First-principles data

According to RPBE, Ga3InP4 (Cm) has a cell volume of 371.5 Å³ and a number of formula units Z of 2.
According to optPBE-vdW, SiMnSe4 (C2/m, monoclinic) has a cell volume of 268.0 Å³ and a number of formula units Z of 2.
According to r2SCAN meta-GGA, Rb2LiPO4 (Cmc21) has a cell volume (32 atoms) of 498.2 Å³.
According to r2SCAN meta-GGA, W2RuNi (P4/mmm, tetragonal) has a cell volume of 55.54 Å³, a number of formula units Z of 1 and a volume per atom of 13.89 Å³.
At the EAM (force field) level, PtPd3 (P-6m2) shows a cell volume of 58.89 Å³, a number of formula units Z of 1 and a volume per atom of 14.72 Å³.
At the r2SCAN+rVV10 level, Hf5Cr (P4/mmm) shows a cell volume of 123.2 Å³ and a number of formula units Z of 1.
According to r2SCAN+D4, AgCd2InO4 (I-42m, tetragonal) has a cell volume (16 atoms) of 258.2 Å³ and a volume per atom of 16.14 Å³.
At the DFT (PBEsol) level, SnSi2 (Imm2, orthorhombic) shows a cell volume of 292.5 Å³ and a number of atoms in the cell of 12.
At the HSE06 hybrid DFT level, Al4PAsSb2 (R3m, rhombohedral) shows a cell volume (hexagonal axes) of 608.7 Å³ and a number of formula units Z of 3.
According to EAM (force field), Ag2CuAl (I-4m2, tetragonal) has a cell volume of 126.5 Å³, a number of formula units Z of 2 and a volume per atom of 15.81 Å³.
At the HSE06 hybrid DFT level, MgLa2TiO6 (C2/m) shows a cell volume of 241.6 Å³ and a number of formula units Z of 2.
At the DFT (PBEsol) level, TaAu5 (P-62m, hexagonal) shows a cell volume (6 atoms) of 101.5 Å³.
At the r2SCAN+D3(BJ) level, Hf2SiS6 (P-31m, trigonal) shows a cell volume of 191.8 Å³ and a number of atoms in the cell of 9.
At the DFT-LDA level, Zr2CN (P4/mmm, tetragonal) shows a cell volume of 48.36 Å³ and a number of atoms in the cell of 4.
According to DFT (PBEsol), Ta2W3 (Fmmm, orthorhombic) has a cell volume (Z = 4) of 326.8 Å³.
At the vdW-DF3-opt2 level, spinel LiTi2O4 (Fd-3m) shows a cell volume (56 atoms) of 588.0 Å³ and a volume per atom of 10.50 Å³.